Calculated properties

Pd8Ag (I4/mmm) / r2SCAN / energy above hull: 13 meV/atom / cohesive energy: 3.97 eV/atom / states at Fermi level: 1.37 per eV per atom / unenhanced Sommerfeld coefficient: 29.07 mJ/(mol K²) / density: 11.66 g/cm³
orthorhombic GaPdLa (Pnma, no. 62) / r2SCAN / energy above hull: 0.0 meV/atom / cohesive energy: 4.51 eV/atom / states at Fermi level: 0.45 per eV per atom / unenhanced Sommerfeld coefficient: 3.18 mJ/(mol K²) / density: 8.03 g/cm³
tetragonal GaCu$_3$ (I4/mmm, no. 139) / r2SCAN / energy above hull: 7 meV/atom / cohesive energy: 3.73 eV/atom / states at Fermi level: 0.28 per eV per atom / unenhanced Sommerfeld coefficient: 2.60 mJ/(mol K²) / density: 8.91 g/cm³
orthorhombic Ni$_8$Ge$_2$As (Immm, no. 71) / r2SCAN / energy above hull: 70 meV/atom / cohesive energy: 4.53 eV/atom / states at Fermi level: 0.50 per eV per atom / unenhanced Sommerfeld coefficient: 13.0 mJ/(mol K²) / density: 8.98 g/cm³